CsMnSe2 (C2/c) by r2SCAN+rVV10 -> c-axis electron effective mass 0.78 m0, electron effective mass along b 20 m0, conduction-band effective mass along the bc-plane normal 24 m0
SbAsF8 (P2_1/m) by r2SCAN+rVV10 -> EFG tensor eigenvalue Vzz for Sb 7.34 ×10²¹ V/m², (Vxx − Vyy)/Vzz at the Sb site 0.52, Sb NQCC (absolute value) 96.4 MHz, position of the highest-frequency peak in the antimony NQR spectrum 27.6 MHz, EFG tensor eigenvalue Vzz for As -31.0 ×10²¹ V/m², (Vxx − Vyy)/Vzz at the As site 0.90
RuO2 (110)/NbAs (001) stack by r2SCAN+rVV10 -> minimum interfacial distance 1.84 Å
Li4CoCrO6 (C2) by r2SCAN+U -> Curie point Tc 30 K, TMF 53 K, θCW 48 K, magnon band width 35 meV, spin-wave stiffness constant D 21 meV Å², exchange stiffness parameter 0.26 pJ/m
La8CoRh2Cu (P2/m) by DFT-r2SCAN -> number of 4d electrons per rhodium atom in filled states 8.3, DOS-weighted average of E − EF over occupied Rh 4d states -2.90 eV, number of 3d electrons per copper atom in filled states 9.6, DOS-weighted average of E − EF over occupied Cu 3d states -3.54 eV
Sr8Sb5I (I-4) by DFT-HSE06 -> calculated Eg 1.81 eV
Co3Al (P4/mmm) by r2SCAN + spin-orbit coupling -> Al orbital moment for magnetization along the c axis -0.002 Bohr magnetons, aluminum orbital moment m_orb for S ∥ a -0.002 Bohr magnetons
NbIr (110)/BaZrO3 (110) stack by r2SCAN+rVV10 (remark: this method failed a lab check: work of separation) -> ideal work of separation 1.95 J/m²
Sc0.5Mn0.5B2 (P6/mmm), randomly substituted solid solution by DFT-r2SCAN -> formation energy from the elements -0.59 eV per atom
Y2Pt3Al (P63/mmc) by DFT-r2SCAN -> first-neighbor distance r(Pt–Al) 2.63 Å, first-neighbor distance r(Y–Pt) 3.03 Å
Al5PAs4 (I-4) by HLE17 -> direction-averaged hole mass mh (harmonic mean) 0.314 m0
MoAl5 (P6_322) by DFT-r2SCAN (remark: metallic, and in good metals electrons carry most of the heat) -> Wiedemann–Franz estimate of κe at T = 300 K 62 W m-1 K-1, K/μ 1.26, P-wave velocity VP 8.07 km/s, vt 5.02 km/s, mean acoustic wave velocity 5.53 km/s, Debye characteristic temperature 665 K, lower limit of lattice thermal conductivity 1.6 W m-1 K-1
GaSb (110)/LiI (100) stack, fit 2 by r2SCAN+rVV10 -> ideal work of separation 0.275 J/m², minimum interfacial distance 2.89 Å, interface dipole Δ 0.705 eV
F-43m GaAs(100) on I-42d CaGeN2(001) by r2SCAN+rVV10 with HSE06 band edges -> valence band offset of GaAs with respect to CaGeN2 1.61 eV, conduction band offset of GaAs with respect to CaGeN2 -1.09 eV
La2Ag2In (Cmmm) by DFT-r2SCAN -> CIELAB lightness L* 81, CIELAB a* -4, CIELAB b* 7, CIELAB chroma 8
Ba2PdCu2 (C2/m) by DFT-r2SCAN -> Re εr at 633 nm wavelength -1.2, imaginary part of the dielectric constant at a wavelength of 633 nm 12
La2YRhO6 (P21/c), interstitial O by r2SCAN with HSE06 band edges (remark: further charges may be stable) -> (0/−2) defect level above the top of the valence band 1.48 eV, (0/−2) defect level below the bottom of the conduction band 2.15 eV
NaGa2UI8 (P2/m) by r2SCAN+U -> Ga-4s N(EF) per eV per Ga atom 0.92, Ga-4p N(EF) per eV per Ga atom 0.062, U-6d N(EF) per eV per U atom 0.14, U-5f N(EF) per eV per U atom 0.64, I-5p N(EF) per eV per I atom 0.39
In2AlN3 (Cmc2_1), H at an interstitial site (H_i), defect formation energy minimized over growth conditions by r2SCAN with HSE06 band edges -> energy of formation for net charge +1 with the electron chemical potential at the VBM -0.37 eV, energy of formation for net charge 0 with the electron chemical potential at the VBM 1.68 eV
ScRuIrSi (F-43m) by DFT-r2SCAN -> first-neighbor distance r(Ru–Si) 2.64 Å, first-neighbor distance r(Sc–Ir) 2.64 Å, first-neighbor distance r(Sc–Ru) 2.64 Å
NbVN (P4/nmm) by DFT-PBEsol (remark: without LO-TO splitting) -> highest-frequency Γ mode without LO–TO splitting 571 cm⁻¹
FrV5Te8 (C2/m) by r2SCAN+rVV10 -> absolute value of the spin moment μS at the V site (SOC included) 2.09 Bohr magnetons, absolute value of the spin moment μS at the Te site (SOC included) 0.14 Bohr magnetons, total spin magnetic moment with spin-orbit coupling 10.26 μB per formula unit
amorphous Hf27.3Lu7.3O65.5 by DFT-r2SCAN (remark: a learned potential made the glass) -> ε(0) 17.6
O in an interstitial site at the interface between ScSi(010) and the Si(001) substrate, 1.69 × 10¹⁴ atoms per square centimeter by DFT-r2SCAN (remark: an idealized interface; this method failed its lab check) -> solute segregation energy ΔE_seg referenced to a bulk-like site in Si -1.24 eV, E(solute at interface) − E(solute in bulk ScSi) -0.05 eV, partition energy ΔE_part (ScSi − Si) -1.19 eV